Calculated properties

ScMgAg2 in Fm-3m, No. 225; r²SCAN; lowest principal value of ρe-ph at 300 K from the r2SCAN functional: 13.82 micro-ohm cm; ρ_max/ρ_min over crystal directions in r2SCAN: 1.00; ρph(77 K) from Ziman's formula with r2SCAN: 2.65 micro-ohm cm; phonon-limited (1/ρ)(dρ/dT) at T = 300 K from r2SCAN: 0.352 % per K; τ_Drude (300 K, r2SCAN): 11.7 fs; unscreened plasma frequency ωp from the r²SCAN functional: 5.51 eV
ScV3B8 in P6/mmm, No. 191; r²SCAN; lowest principal value of ρe-ph at 300 K from the r2SCAN functional: 10.66 micro-ohm cm; ρ_max/ρ_min over crystal directions in r2SCAN: 1.61; Ziman resistivity ρe-ph at T = 77 K: 0.47 micro-ohm cm; phonon-limited (1/ρ)(dρ/dT) at T = 300 K from r2SCAN: 0.501 % per K; τ_Drude (300 K, r2SCAN): 21.3 fs; unscreened plasma frequency ωp from the r²SCAN functional: 4.34 eV